Computed values

r²SCAN run on orthorhombic ZrAuZn in No. 38 finished: unit-cell volume = 106.1 Å³, number of formula units Z = 2
MACE-MPA-0 (machine-learned potential) run on monoclinic HfMo3N4 in No. 10 finished: unit-cell volume = 84.69 Å³, number of formula units Z = 1
r²SCAN run on monoclinic Li4RhGeO6 in No. 5 finished: unit-cell volume (24 atoms) = 208.8 Å³
PET-OMAD-S (machine-learned potential) run on LiCo2Ge in Fm-3m finished: unit-cell volume = 168.2 Å³, number of atoms in the cell = 16
SevenNet-0 (machine-learned potential) run on monoclinic La3Ni4Si2 in No. 12 finished: unit-cell volume = 354.4 Å³, number of formula units Z = 2
r2SCAN+rVV10 run on orthorhombic Sr14Ge11N6 in No. 59 finished: unit-cell volume (62 atoms) = 1495 Å³
r²SCAN run on trigonal InGaB2N4 in No. 156 finished: unit-cell volume = 76.03 Å³, number of atoms in the cell = 8
GGA-PBEsol run on Hf3ZrSe8 in Amm2 finished: unit-cell volume (24 atoms) = 552.8 Å³